Computed values

Compound	Space group	Method	Remark	Result	experiment
C8H16Cl2CuHg2N8	P-1	r2SCAN+rVV10	-	formation energy relative to the convex hull 236 meV atom⁻¹; E_coh per atom 4.05 eV per atom; ρ_calc 2.93 g/cm³; E_form (SOC) -0.113 eV per atom	-
Rb2GeAs2	Ibam	r2SCAN+rVV10	-	formation energy relative to the convex hull 0.0 meV atom⁻¹; E_coh per atom 2.89 eV per atom; ρ_calc 3.97 g/cm³	-
Cs3SmTb2Te6	C2/m	r2SCAN+rVV10	4f levels left out	formation energy relative to the convex hull 1 meV atom⁻¹; ρ_calc 5.74 g/cm³; E_form (SOC) -1.659 eV per atom	-
Sr8CuIn2	C2/m	r2SCAN	-	formation energy relative to the convex hull 62 meV atom⁻¹; E_coh per atom 2.30 eV per atom; ρ_calc 3.75 g/cm³	-
PrNb3O9	P2_1/c	r2SCAN	4f levels left out	formation energy relative to the convex hull 0.0 meV atom⁻¹; ρ_calc 5.53 g/cm³	-
Tl4CeBi3Se8	R-3m	r2SCAN+rVV10	-	formation energy relative to the convex hull 2 meV atom⁻¹; E_coh per atom 3.46 eV per atom; ρ_calc 7.70 g/cm³; E_form (SOC) -0.685 eV per atom	-
C2H4CdIN5	P2_1/c	r2SCAN+rVV10	-	formation energy relative to the convex hull 71 meV atom⁻¹; E_coh per atom 4.18 eV per atom; ρ_calc 3.21 g/cm³; E_form (SOC) -0.211 eV per atom	-
Na3LaBi2S6	C2/m	r2SCAN	-	formation energy relative to the convex hull 0.0 meV atom⁻¹; E_coh per atom 3.75 eV per atom; ρ_calc 4.63 g/cm³; E_form (SOC) -1.238 eV per atom	-
C9H5N	P-1	r2SCAN+rVV10	-	formation energy relative to the convex hull 469 meV atom⁻¹; E_coh per atom 5.40 eV per atom; ρ_calc 1.31 g/cm³	-
NaTl2TaS4	Pmn2_1	r2SCAN+rVV10	-	formation energy relative to the convex hull 57 meV atom⁻¹; E_coh per atom 4.23 eV per atom; ρ_calc 5.25 g/cm³; E_form (SOC) -0.879 eV per atom	-
In2GaAlS4	I-4	r2SCAN+rVV10	-	formation energy relative to the convex hull 147 meV atom⁻¹; E_coh per atom 3.77 eV per atom; ρ_calc 3.92 g/cm³	-
Ca2CoF6	P21/c	r2SCAN+U	-	formation energy relative to the convex hull 81 meV atom⁻¹; ρ_calc 3.40 g/cm³	-
Ba10N5Cl4F	R-3m	r2SCAN+rVV10	-	formation energy relative to the convex hull 1 meV atom⁻¹; E_coh per atom 4.35 eV per atom; ρ_calc 5.07 g/cm³	-
Cs3TlCl6	P2_1/c	r2SCAN+rVV10	-	formation energy relative to the convex hull 41 meV atom⁻¹; E_coh per atom 3.08 eV per atom; ρ_calc 3.73 g/cm³; E_form (SOC) -1.816 eV per atom	-
BiCoSnO5	C2/c	r2SCAN+U	-	formation energy relative to the convex hull 133 meV atom⁻¹; ρ_calc 7.26 g/cm³; E_form (SOC) -1.370 eV per atom	-
Ca4Al6O12S	I-43m	r2SCAN	-	formation energy relative to the convex hull 11 meV atom⁻¹; E_coh per atom 6.15 eV per atom; ρ_calc 2.47 g/cm³	-
CaAg2SiSe4	I222	r2SCAN+rVV10	-	formation energy relative to the convex hull 42 meV atom⁻¹; E_coh per atom 3.81 eV per atom; ρ_calc 5.23 g/cm³	-
CaTiO3	P4mm	r2SCAN	-	formation energy relative to the convex hull 55 meV atom⁻¹; E_coh per atom 6.45 eV per atom; ρ_calc 3.85 g/cm³	CaTiO3 (perovskite, Pnma): density = 4 g/cm³ (specific gravity)
BiSc2TaO8	Cmmm	r2SCAN	-	formation energy relative to the convex hull 59 meV atom⁻¹; E_coh per atom 6.18 eV per atom; ρ_calc 6.80 g/cm³; E_form (SOC) -2.724 eV per atom	-
Ba2RuOF6	Cc	r2SCAN	-	formation energy relative to the convex hull 6 meV atom⁻¹; E_coh per atom 5.07 eV per atom; ρ_calc 5.41 g/cm³	-
C17H16O2S	P-1	r2SCAN+rVV10	-	formation energy relative to the convex hull 178 meV atom⁻¹; E_coh per atom 5.03 eV per atom; ρ_calc 1.43 g/cm³	-
CaCuHg2F8	P-1	r2SCAN+U	-	formation energy relative to the convex hull 38 meV atom⁻¹; ρ_calc 6.70 g/cm³; E_form (SOC) -2.309 eV per atom	-
RbPbIO6	P6_322	r2SCAN	-	formation energy relative to the convex hull 33 meV atom⁻¹; E_coh per atom 3.28 eV per atom; ρ_calc 5.29 g/cm³; E_form (SOC) -0.812 eV per atom	-
CsSnIF2	Pm	r2SCAN+rVV10	-	formation energy relative to the convex hull 85 meV atom⁻¹; E_coh per atom 3.61 eV per atom; ρ_calc 4.33 g/cm³; E_form (SOC) -2.105 eV per atom	-